Within r2SCAN, Hf2InP [R-3m] is found to have an atomic volume of 20.6 Å³/atom.

Within r2SCAN+D3(BJ), V<sub>3</sub>Mo<sub>3</sub>Si<sub>2</sub> [R32, rhombohedral] is found to have an atomic volume of 13.4 Å³/atom.

Cu<sub>2</sub>Si [C2/c, monoclinic] was studied in r2SCAN, where its atomic volume equals 12.0 Å³/atom.

Within r2SCAN, ScZr3Co4 [Pmmm] is found to have an atomic volume of 16.3 Å³/atom.

Within LDA, WNi3 [P63/mmc] is found to have an atomic volume of 11.2 Å³/atom.

Within r2SCAN+rVV10, Rb<sub>2</sub>Cd<sub>2</sub>PuTe<sub>4</sub> [C2/m, monoclinic] is found to have an atomic volume of 35.9 Å³/atom.

ordered MgSn<sub>0.5</sub>Si<sub>0.5</sub>N<sub>2</sub> [Cm, monoclinic] (1 + 1 superlattice) was studied in HSE06, where its atomic volume equals 12.3 Å³/atom.

Sc5Co2Bi [I4/mcm] was studied in r2SCAN, where its atomic volume equals 20.7 Å³/atom.